Task: estimate the PBEsol, with HSE06's band energies result for Cd2PbSiP4 (I-4).
Answer: τ_m (holes) 47 fs, p-type Seebeck coefficient magnitude predicted by that model for 10¹⁸ carriers/cm³ 480 μV/K, hole density-of-states effective mass (HSE06 bands) 0.86 m0, p-type weighted mobility 87 cm² V⁻¹ s⁻¹ and in-plane hole mobility (ab plane of a tetragonal, trigonal or hexagonal crystal) 100 cm² V⁻¹ s⁻¹